Simulation summary

Formula; Space group; Functional; Remark; net magnetic moment per f.u. [μ_B]
cubic CoSe2; Pa-3; DFT-r2SCAN; -; 1.00
orthorhombic As5InPt3; No. 45; r2SCAN+rVV10; -; 0.00
rhombohedral Ag2I3K; No. 160; HSEsol; -; 0.00
tetragonal GeTe5Zn4; No. 82; r2SCAN+rVV10; -; 0.00
NdTaO4; P2/c; DFT-PBEsol; 4f moments left out; 0.00
ThBi2; P4/nmm; DFT-r2SCAN; -; 0.00
ScBi3Ru2O9; C2/m; DFT-r2SCAN; another spin order may be lower; 2.22
tetragonal Al2CoV; No. 123; DFT-r2SCAN; -; 0.00
cubic Co2GeSc; No. 225; DFT-r2SCAN; -; 0.00
tetragonal NbSi2Ti2; No. 127; r2SCAN+rVV10; -; 0.00
tetragonal CoGePr; No. 129; BEEF-vdW; "doubtful; other calculations of this phase find no net moment"; 1.89
Sc3AgAl2; P4/mmm; DFT-r2SCAN; -; 0.00
TlIn2GaO4(OH)4; P21; HSE06+D3; -; 0.00
rhombohedral CY3; No. 166; rev-vdW-DF2; -; 0.00
rhombohedral BO3Rh; No. 167; DFT-HSE06; -; 0.00
tetragonal Co4Ge6Y; No. 121; DFT-PBE; -; 0.00
tetragonal CsPd2Sb; No. 129; DFT-r2SCAN; -; 0.00
orthorhombic B4OsPu; No. 65; DFT (LDA); not the ground state; 4.41
LiCaGeSe3; P-31m; HSEsol; -; 0.00
trigonal Ac2O2Te; No. 164; DFT-r2SCAN; -; 0.00
trigonal InPt2Se3; No. 164; DFT-r2SCAN; -; 0.00
orthorhombic Cd2NaPd; No. 63; DFT-r2SCAN; -; 0.00
hexagonal Al3BaK2Si3; No. 193; DFT-r2SCAN; -; 0.00
La2InFeO6; R-3; PBEsol+SOC; not the ground state; 4.99